First-principles data

Fe2Pd9Cu [P4/mmm] / DFT (r2SCAN) / EFG tensor eigenvalue V_zz for Fe: -0.27 ×10²¹ V/m² / Fe quadrupolar asymmetry parameter η_Q: 0.00 / EFG tensor eigenvalue V_zz for Cu: 0.48 ×10²¹ V/m² / Cu quadrupolar asymmetry parameter η_Q: 0.00 / magnitude of e²qQ/h at the Cu site: 2.55 MHz / highest Cu NQR frequency: 1.27 MHz
NdFe12B6 [R-3m] / DFT (r2SCAN) / EFG tensor eigenvalue V_zz for B: 0.89 ×10²¹ V/m² / B quadrupolar asymmetry parameter η_Q: 0.49 / magnitude of e²qQ/h at the B site: 0.878 MHz / highest B NQR frequency: 0.456 MHz
Ti6TaCo5 [Immm] / DFT (r2SCAN) / EFG tensor eigenvalue V_zz for Ta: 4.26 ×10²¹ V/m² / Ta quadrupolar asymmetry parameter η_Q: 0.60 / magnitude of e²qQ/h at the Ta site: 327 MHz / highest Ta NQR frequency: 67.4 MHz
RbSiH5 [Ima2] / DFT (r2SCAN) / EFG tensor eigenvalue V_zz for Rb: 4.48 ×10²¹ V/m² / Rb quadrupolar asymmetry parameter η_Q: 0.23 / magnitude of e²qQ/h at the Rb site: 14.5 MHz / highest Rb NQR frequency: 7.29 MHz / EFG tensor eigenvalue V_zz for Si: -1.92 ×10²¹ V/m² / Si quadrupolar asymmetry parameter η_Q: 0.78
stannite AZTS / DFT (r2SCAN) / EFG tensor eigenvalue V_zz for Sn: 2.44 ×10²¹ V/m² / Sn quadrupolar asymmetry parameter η_Q: 0.00 / EFG tensor eigenvalue V_zz for S: 12.0 ×10²¹ V/m² / S quadrupolar asymmetry parameter η_Q: 0.66 / magnitude of e²qQ/h at the S site: 20.1 MHz / highest S NQR frequency: 10.7 MHz
CaYbNBr [R3m] / DFT (r2SCAN) / EFG tensor eigenvalue V_zz for Ca: 1.11 ×10²¹ V/m² / Ca quadrupolar asymmetry parameter η_Q: 0.00 / magnitude of e²qQ/h at the Ca site: 1.09 MHz / highest Ca NQR frequency: 0.234 MHz / EFG tensor eigenvalue V_zz for N: 0.89 ×10²¹ V/m² / N quadrupolar asymmetry parameter η_Q: 0.00
Ca2MnNi4As3 [P-4m2] / DFT (r2SCAN) / EFG tensor eigenvalue V_zz for Ca: -0.84 ×10²¹ V/m² / Ca quadrupolar asymmetry parameter η_Q: 0.78 / magnitude of e²qQ/h at the Ca site: 0.830 MHz / highest Ca NQR frequency: 0.166 MHz / EFG tensor eigenvalue V_zz for Mn: 2.18 ×10²¹ V/m² / Mn quadrupolar asymmetry parameter η_Q: 0.00
U6Co [I4/mcm] / DFT (r2SCAN) / EFG tensor eigenvalue V_zz for Co: 3.28 ×10²¹ V/m² / Co quadrupolar asymmetry parameter η_Q: 0.81 / magnitude of e²qQ/h at the Co site: 33.3 MHz / highest Co NQR frequency: 6.63 MHz
Cu3SnBr2F6 [C2/m] / r2SCAN+U / EFG tensor eigenvalue V_zz for Sn: -13.4 ×10²¹ V/m² / Sn quadrupolar asymmetry parameter η_Q: 0.07 / EFG tensor eigenvalue V_zz for Br: 18.8 ×10²¹ V/m² / Br quadrupolar asymmetry parameter η_Q: 1 / magnitude of e²qQ/h at the Br site: 141 MHz / highest Br NQR frequency: 81.1 MHz
ScPtGaGe [Amm2] / DFT (r2SCAN) / EFG tensor eigenvalue V_zz for Ga: 4.79 ×10²¹ V/m² / Ga quadrupolar asymmetry parameter η_Q: 0.26 / magnitude of e²qQ/h at the Ga site: 19.8 MHz / highest Ga NQR frequency: 10.0 MHz / EFG tensor eigenvalue V_zz for Ge: -3.81 ×10²¹ V/m² / Ge quadrupolar asymmetry parameter η_Q: 0.64
LiCuO2 [C2/m] / DFT (r2SCAN) / EFG tensor eigenvalue V_zz for Li: -0.124 ×10²¹ V/m² / Li quadrupolar asymmetry parameter η_Q: 0.20 / magnitude of e²qQ/h at the Li site: 0.120 MHz / highest Li NQR frequency: 0.060 MHz / EFG tensor eigenvalue V_zz for Cu: -14.1 ×10²¹ V/m² / Cu quadrupolar asymmetry parameter η_Q: 0.14
Eu2NH [R-3m] / DFT (r2SCAN) / EFG tensor eigenvalue V_zz for Eu: 3.28 ×10²¹ V/m² / Eu quadrupolar asymmetry parameter η_Q: 0.00 / magnitude of e²qQ/h at the Eu site: 71.6 MHz / highest Eu NQR frequency: 21.5 MHz / EFG tensor eigenvalue V_zz for N: 0.64 ×10²¹ V/m² / N quadrupolar asymmetry parameter η_Q: 0.00
AsTeO5 [C2/c] / DFT (r2SCAN) / EFG tensor eigenvalue V_zz for As: 1.39 ×10²¹ V/m² / As quadrupolar asymmetry parameter η_Q: 0.30 / magnitude of e²qQ/h at the As site: 10.5 MHz / highest As NQR frequency: 5.31 MHz / EFG tensor eigenvalue V_zz for Te: -14.4 ×10²¹ V/m² / Te quadrupolar asymmetry parameter η_Q: 0.73
SrCa7Mn6Fe2O24 [Amm2] / r2SCAN+U / EFG tensor eigenvalue V_zz for Sr: -4.31 ×10²¹ V/m² / Sr quadrupolar asymmetry parameter η_Q: 0.66 / magnitude of e²qQ/h at the Sr site: 31.8 MHz / highest Sr NQR frequency: 5.10 MHz
Na3Ce2ThS6 [C2/m] / DFT (r2SCAN) / EFG tensor eigenvalue V_zz for Th: 5.72 ×10²¹ V/m² / Th quadrupolar asymmetry parameter η_Q: 0.20 / magnitude of e²qQ/h at the Th site: 430 MHz / highest Th NQR frequency: 128 MHz
Y3Al2 [P4/mbm] / DFT (r2SCAN) / EFG tensor eigenvalue V_zz for Al: -1.09 ×10²¹ V/m² / Al quadrupolar asymmetry parameter η_Q: 0.94 / magnitude of e²qQ/h at the Al site: 3.85 MHz / highest Al NQR frequency: 1.03 MHz